Simulation summary

[DFT (r2SCAN)] Ca4RhAg3 in R-3m, no. 166: shear modulus = 21.0 GPa, Young's modulus = 54.8 GPa, Poisson's ratio = 0.31, density ρ = 5.17 g/cm3, K = 47.2 GPa, universal elastic anisotropy (AU) = 0.06
[DFT (r2SCAN)] ScRu6Ga5 in Immm, no. 71: shear modulus = 98.1 GPa, Young's modulus = 254 GPa, Poisson's ratio = 0.29, density ρ = 9.92 g/cm3, K = 206 GPa, universal elastic anisotropy (AU) = 0.12
[DFT (r2SCAN)] Y2CuGeBi in P6_3/mmc, no. 194: shear modulus = 47.9 GPa, Young's modulus = 119 GPa, Poisson's ratio = 0.25, density ρ = 7.29 g/cm3, K = 77.6 GPa, universal elastic anisotropy (AU) = 0.17
[r2SCAN+U] KU2(PO4)3 in R-3c, no. 167: shear modulus = 28.5 GPa, Young's modulus = 76.2 GPa, Poisson's ratio = 0.34, density ρ = 4.36 g/cm3, K = 77.4 GPa, universal elastic anisotropy (AU) = 0.28
[DFT (r2SCAN)] Hf2CoIn in C2/m, no. 12: shear modulus = 49 GPa, Young's modulus = 129 GPa
[DFT (r2SCAN)] Sr2Hf7O16 in R-3, no. 148: shear modulus = 98 GPa, Young's modulus = 252 GPa
[DFT (r2SCAN)] TiV5 in C2/m, no. 12: shear modulus = 57 GPa, Young's modulus = 149 GPa
[r2SCAN+rVV10] Sc2(SeO3)2(SeO4) in P21/c: shear modulus = 31 GPa, Young's modulus = 76 GPa
[DFT (r2SCAN)] Hf2MnAg in P4/mmm, no. 123: shear modulus = 49.0 GPa, Young's modulus = 132 GPa, Poisson's ratio = 0.34, density ρ = 12.2 g/cm3, K = 137 GPa, universal elastic anisotropy (AU) = 1.0
[r2SCAN+rVV10] NaAgMnTe2 in P3m1: shear modulus = 13.8 GPa, Young's modulus = 36.1 GPa, Poisson's ratio = 0.31, density ρ = 5.44 g/cm3, K = 31.5 GPa, universal elastic anisotropy (AU) = 0.30
[DFT (r2SCAN)] HoMo6S8 in R-3, no. 148: shear modulus = 47.4 GPa, Young's modulus = 122 GPa, Poisson's ratio = 0.29, density ρ = 6.10 g/cm3, K = 92.2 GPa, universal elastic anisotropy (AU) = 1.3
[DFT (r2SCAN)] HfMnNi4 in F-43m, no. 216: shear modulus = 93 GPa, Young's modulus = 240 GPa